{"formula": "CsCuTeS7", "sg": "P-1", "xc": "r²SCAN+rVV10", "elongation of the equilibrium crystal shape": 1.25, "particle flatness (Wulff model)": 1.19, "fraction of the Wulff shape covered by the predominant {hkl} family [%]": 31, "Wulff-averaged surface energy [J m-2]": 0.15, "energy of formation of a 5 nm nanocrystal [eV/atom]": -0.229, "sphericity Ψ of the equilibrium particle shape": 0.88}
{"formula": "BaZn(CO3)2", "sg": "R-3", "xc": "r²SCAN+rVV10", "elongation of the equilibrium crystal shape": 1, "particle flatness (Wulff model)": 1.34, "fraction of the Wulff shape covered by the predominant {hkl} family [%]": 81, "Wulff-averaged surface energy [J m-2]": 0.51, "energy of formation of a 5 nm nanocrystal [eV/atom]": -1.977, "sphericity Ψ of the equilibrium particle shape": 0.86}
{"formula": "NbTe4 (niobium telluride)", "sg": "P4/mcc", "xc": "r²SCAN+rVV10", "elongation of the equilibrium crystal shape": 1.56, "particle flatness (Wulff model)": 1, "fraction of the Wulff shape covered by the predominant {hkl} family [%]": 36, "Wulff-averaged surface energy [J m-2]": 0.33, "energy of formation of a 5 nm nanocrystal [eV/atom]": -0.288, "sphericity Ψ of the equilibrium particle shape": 0.93}
{"formula": "HfBr (hafnium bromide)", "sg": "R-3m", "xc": "r²SCAN+rVV10", "elongation of the equilibrium crystal shape": 1, "particle flatness (Wulff model)": 6.41, "fraction of the Wulff shape covered by the predominant {hkl} family [%]": 77, "Wulff-averaged surface energy [J m-2]": 0.36, "energy of formation of a 5 nm nanocrystal [eV/atom]": -0.988, "sphericity Ψ of the equilibrium particle shape": 0.55}
{"formula": "CaY2Ge4O12", "sg": "Cmme", "xc": "r²SCAN", "elongation of the equilibrium crystal shape": 1.074, "particle flatness (Wulff model)": 1.04, "fraction of the Wulff shape covered by the predominant {hkl} family [%]": 27, "Wulff-averaged surface energy [J m-2]": 1.27, "energy of formation of a 5 nm nanocrystal [eV/atom]": -2.466, "sphericity Ψ of the equilibrium particle shape": 0.95}
{"formula": "ScInSn intermetallic", "sg": "Cmcm", "xc": "r²SCAN+rVV10", "elongation of the equilibrium crystal shape": 1.14, "particle flatness (Wulff model)": 1.17, "fraction of the Wulff shape covered by the predominant {hkl} family [%]": 37, "Wulff-averaged surface energy [J m-2]": 1.02, "energy of formation of a 5 nm nanocrystal [eV/atom]": -0.324, "sphericity Ψ of the equilibrium particle shape": 0.93}
{"formula": "Ac2BiTe (actinium bismuth telluride)", "sg": "Pmmn", "xc": "r²SCAN", "elongation of the equilibrium crystal shape": 1.01, "particle flatness (Wulff model)": 1.016, "Wulff-averaged surface energy [J m-2]": 0.47, "energy of formation of a 5 nm nanocrystal [eV/atom]": -1.382, "sphericity Ψ of the equilibrium particle shape": 0.81}